Simulation summary

Formula; Space group; Case; Theory; Result
RbKP3; Fmmm; -; r2SCAN+rVV10; calculated E_gap 0.90 eV
Sr2Cu(SeO3)3; P-1; -; DFT (r2SCAN); splitting between the top valence band and the next same-spin band 0.11 eV
GeCl₂F₂; Fdd2; -; GW (G0W0@HSE06); calculated E_gap 9.03 eV
La₂NiTe; R3̄m; -; hybrid DFT (HSE06); lowest q = 0 optical phonon frequency ν_opt (minus sign if imaginary) 54.18 cm^-1
As₂TeSe₂; R3̄m; -; r2SCAN+rVV10; "in-plane (ab) hole effective mass 0.42 m0; hole effective mass along c 0.24 m0"
SrMgAg; P6̄2m; -; DFT (r2SCAN); "CIELAB lightness 87; a* coordinate in CIELAB color space 0.00; color parameter b* 4; CIELAB chroma C* 4"
ordered Sn₀.₈₇₅Si₀.₁₂₅; I4̄2m; -; DFT (PBEsol); volume per atom 25.5 Å³/atom
Cs3PdAu2Br9; P-3m1; -; r2SCAN+rVV10; "Cs 5p PDOS per atom integrated over occupied states 6.0; EF-referenced center of mass of the occupied Cs 5p partial DOS -7.46 eV; Pd 4d PDOS per atom integrated over occupied states 8.8; EF-referenced center of mass of the occupied Pd 4d partial DOS -2.53 eV; Au 5d PDOS per atom integrated over occupied states 9.5; EF-referenced center of mass of the occupied Au 5d partial DOS -3.67 eV"
CaCd; Pnma; -; MACE-MPA-0 (machine-learned potential); compression modulus 27 GPa
ordered MoTe₀.₅Se₁.₅; P2₁/m; -; r2SCAN+rVV10; compression modulus 46 GPa
SrAg₂SiSe₄; I222; -; hybrid DFT (HSE06); calculated E_gap 0.97 eV
AlSbSe₄; C2/m; at 300 K; r2SCAN+rVV10; "frequency ω at which the normalized cumulative κL of 100 nm grains reaches 50% 63 cm^-1; frequency ω at which the normalized cumulative κL of 100 nm grains reaches 90% 110 cm^-1"